Simulation summary

Formula	Symmetry	Method	Result
NiCu3Ag2	P-3m1	HSE06	unit cell volume (Z = 1) 82.75 Å³
CuAl2-type CrSb2	-	PBE	unit cell volume (12 atoms) 246.0 Å³
ZrAl	P4/mmm	PBEsol	unit cell volume (Z = 1) 37.60 Å³; volume per atom 18.80 Å³
Rb2GeClBr3	Immm	AM05	unit cell volume 495.2 Å³; number of formula units Z 2
Sn2S3Se	P21/m	PET-OMat-S+D3(BJ) (machine-learned potential)	unit cell volume (12 atoms) 283.3 Å³; volume per atom 23.61 Å³
B5Bi2As2Sb	R3m	revTPSS	unit cell volume (hexagonal axes) 516.3 Å³; number of atoms in the cell 30
ScGe3N5	Pbca	r2SCAN	unit cell volume 905.0 Å³; number of formula units Z 8; volume per atom 12.57 Å³
Y6Mg2AlIn3	I4mm	r2SCAN	unit cell volume (24 atoms) 629.2 Å³
Pt4Pd6LiAg	I4/mmm	BEEF-vdW	unit cell volume (24 atoms) 379.5 Å³; volume per atom 15.81 Å³
IrPt3	I4/mmm	r2SCAN+rVV10	unit cell volume 118.7 Å³; number of formula units Z 2
RuIn3	P42/mnm	PET-MAD-S 1.6 (machine-learned potential)	unit cell volume (16 atoms) 356.3 Å³
TiNb2N3	I4/mmm	PBE	unit cell volume 125.0 Å³; number of formula units Z 2
Ba3Pd4Sb4	C2/m	r2SCAN	unit cell volume 606.3 Å³; number of atoms in the cell 22
Ba3Mg3AsN2H3	R3	LAK	unit cell volume (hexagonal axes, 36 atoms) 696.4 Å³
Ba2PbScTi2O9	P-3m1	mBEEF	unit cell volume 199.6 Å³; number of formula units Z 1
GeSb2SeTe3	R3m	rev-vdW-DF2	unit cell volume (hexagonal axes) 627.6 Å³; number of formula units Z 3